Simulation summary

Crystal	Space group	Method	Result
Ba2CrOsO6	Fm-3m	r²SCAN+U	conventional cell volume 508.8 Å³; number of atoms in the cell 40
SrB2S4	P21/c	r2SCAN	conventional cell volume (28 atoms) 531.7 Å³
Fe5Co4Pd	P4/m	PBEsol	conventional cell volume (Z = 1) 114.4 Å³
TlFeTe2	C2/m	r²SCAN+rVV10	conventional cell volume (Z = 4) 491.8 Å³; volume per atom 30.74 Å³